Calculations on a boron vacancy in ordered AgBSe0.5S1.5 (C2) (in the growth that favours it most) with r²SCAN with HSE06 band edges yield a formation energy at the VBM for charge state +1 of 0.78 eV, a formation energy at the VBM for charge state -1 of 1.94 eV and a formation energy at the VBM for charge state -3 of 4.19 eV.
Calculations on interstitial hydrogen in silver metasilicate (P212121) (in equilibrium with the phases into which the crystal would decompose) with r²SCAN with HSE06 band edges yield a formation energy at the VBM for charge state +1 of -0.02 eV, a formation energy at the VBM for charge state 0 of 1.91 eV and a formation energy at the VBM for charge state -1 of 4.24 eV.
Calculations on O on N's site in rock-salt ScN (Fm-3m) (in the growth that favours it most) with r²SCAN with HSE06 band edges (remark: further charges may be stable; Its formation energy is below zero at every Fermi level, so either the crystal takes up this defect in bulk, or a competing phase that would limit it isn't listed) yield a formation energy at the VBM for charge state +1 of -1.47 eV.
With r²SCAN with HSE06 band edges, we obtain for an aluminum vacancy in ordered Ga0.5Al1.5O3 (P-1) (site 2i at 0.32 0.08 0.68, in the growth that favours it most) a formation energy at the VBM for charge state +2 of 4.92 eV, a formation energy at the VBM for charge state +1 of 5.76 eV, a formation energy at the VBM for charge state -2 of 9.59 eV and a formation energy at the VBM for charge state -3 of 12.51 eV.
Calculations on Sb on Sn's site in α-PbO2-type SnO2 (Pbcn) (in the growth that favours it most) with r²SCAN with HSE06 band edges (remark: further charges may be stable) yield a formation energy at the VBM for charge state +1 of -3.21 eV.
With r²SCAN+rVV10 with HSE06 band edges, we obtain for thulium on the tungsten site in 2H-tungsten ditelluride (in the growth that favours it most) (remark: further charges may be stable) a formation energy at the VBM for charge state +1 of 2.52 eV, a formation energy at the VBM for charge state 0 of 2.63 eV and a formation energy at the VBM for charge state -1 of 3.05 eV.
Calculations on a silver vacancy in chalcopyrite silver gallium selenide (in the growth that favours it most) with r²SCAN+rVV10 with HSE06 band edges yield a formation energy at the VBM for charge state 0 of 0.64 eV and a formation energy at the VBM for charge state -1 of 0.69 eV.
With r²SCAN with HSE06 band edges, we obtain for a calcium vacancy in Al2Ca4O11Si2 (C2) (site 2a at 0 0 0, in the growth that favours it most) (remark: further charges may be stable) a formation energy at the VBM for charge state -1 of 3.37 eV and a formation energy at the VBM for charge state -2 of 5.17 eV.
Calculations on a sulfur vacancy in beta-gallium(II) sulfide (P63/mmc) (in the growth that favours it most) with r²SCAN+rVV10 with HSE06 band edges yield a formation energy at the VBM for charge state +2 of 2.23 eV, a formation energy at the VBM for charge state +1 of 1.83 eV, a formation energy at the VBM for charge state 0 of 1.59 eV, a formation energy at the VBM for charge state -1 of 3.23 eV and a formation energy at the VBM for charge state -2 of 5.29 eV.
With r²SCAN with HSE06 band edges, we obtain for Zn vacancy in CdZnS2 (Pmc21) (in the growth that favours it most) (remark: further charges may be stable) a formation energy at the VBM for charge state -2 of 4.35 eV.
Calculations on a sulfur vacancy in AuKS5 (Ibam) (site 16k at 0.21 0.18 0.11, in the growth that favours it most) with r²SCAN with HSE06 band edges (remark: further charges may be stable; From another starting structure this defect rearranged the whole cell, so a lower form exists, its energies are upper limits, and its levels may be wrong) yield a formation energy at the VBM for charge state +1 of 0.23 eV and a formation energy at the VBM for charge state 0 of 0.46 eV.
With r²SCAN with HSE06 band edges, we obtain for aluminum on the zinc site in GaInO6Zn3 (R3m) (site 3a at 0 0 0.12, in the growth that favours it most) (remark: further charges may be stable) a formation energy at the VBM for charge state +1 of -2.46 eV.
With r²SCAN with HSE06 band edges, we obtain for carbon on the oxygen site in Ba3O18P4V2 (P-1) (site 2i at 0.05 0.48 0.13, in equilibrium with the phases into which the crystal would decompose) (remark: further charges may be stable) a formation energy at the VBM for charge state +1 of 3.60 eV.
With r²SCAN+rVV10 with HSE06 band edges, we obtain for a rubidium vacancy in CuRb2Se4Ta (Fddd) (in the growth that favours it most) (remark: further charges may be stable) a formation energy at the VBM for charge state 0 of 0.98 eV and a formation energy at the VBM for charge state -1 of 1.62 eV.
With r²SCAN with HSE06 band edges, we obtain for Cl on O's site in zircon-type LuVO4 (I41/amd) (in the growth that favours it most) (remark: further charges may be stable) a formation energy at the VBM for charge state 0 of 2.31 eV.
Calculations on lanthanum on the strontium site in Bi2O7Sr2 (Imma) (site 4a at 0 0 0, in equilibrium with the phases into which the crystal would decompose) with r²SCAN with HSE06 band edges (remark: further charges may be stable; Its formation energy is below zero at every Fermi level, so either the crystal takes up this defect in bulk, or a competing phase that would limit it isn't listed) yield a formation energy at the VBM for charge state +1 of -2.00 eV and a formation energy at the VBM for charge state 0 of -0.35 eV.
Calculations on interstitial H in YAl7N8 (Cm) (in the growth that favours it most) with r²SCAN with HSE06 band edges yield a formation energy at the VBM for charge state +1 of -1.08 eV and a formation energy at the VBM for charge state -1 of 5.06 eV.
Calculations on fluorine on the oxygen site in strontium orthogermanate (P21/c) (site 4e at 0.14 0.17 0.14, in the growth that favours it most) with r²SCAN with HSE06 band edges yield a formation energy at the VBM for charge state +1 of -2.22 eV, a formation energy at the VBM for charge state 0 of 2.12 eV and a formation energy at the VBM for charge state -1 of 5.50 eV.
Calculations on a tantalum-on-lithium antisite defect in Li5O5Ta (C2/m) (site 4i at 0.29 0 0.15, in the growth that favours it most) with r²SCAN with HSE06 band edges (remark: further charges may be stable) yield a formation energy at the VBM for charge state +4 of -11.83 eV, a formation energy at the VBM for charge state +3 of -8.60 eV, a formation energy at the VBM for charge state +2 of -4.55 eV, a formation energy at the VBM for charge state 0 of 3.90 eV and a formation energy at the VBM for charge state -1 of 8.65 eV.
Calculations on arsenic on the antimony site in half-Heusler CoHfSb (F-43m) (in the growth that favours it most) with r²SCAN with HSE06 band edges yield a formation energy at the VBM for charge state 0 of 0.20 eV.
Calculations on tantalum on the hafnium site in hafnium disulfide (Fd-3m) (in the growth that favours it most) with r²SCAN with HSE06 band edges (remark: further charges may be stable) yield a formation energy at the VBM for charge state +1 of -0.89 eV, a formation energy at the VBM for charge state -1 of 2.26 eV and a formation energy at the VBM for charge state -2 of 4.38 eV.
With r²SCAN with HSE06 band edges, we obtain for O vacancy in Sr3Sc2O6 (I4/mmm) (site 8g at 0 0.5 0.08, in the growth that favours it most) (remark: further charges may be stable) a formation energy at the VBM for charge state +2 of -5.71 eV, a formation energy at the VBM for charge state +1 of -2.83 eV and a formation energy at the VBM for charge state 0 of 0.82 eV.
Calculations on the oxygen self-interstitial in dysprosium iodate (P21/c) (in equilibrium with the phases into which the crystal would decompose) with r²SCAN with HSE06 band edges yield a formation energy at the VBM for charge state 0 of 1.74 eV and a formation energy at the VBM for charge state -1 of 4.16 eV.
Calculations on Pm on In's site in InAl3As4 (P-43m) (in the growth that favours it most) with r²SCAN with HSE06 band edges yield a formation energy at the VBM for charge state +2 of 3.09 eV, a formation energy at the VBM for charge state +1 of 2.61 eV, a formation energy at the VBM for charge state 0 of 2.31 eV and a formation energy at the VBM for charge state -1 of 4.87 eV.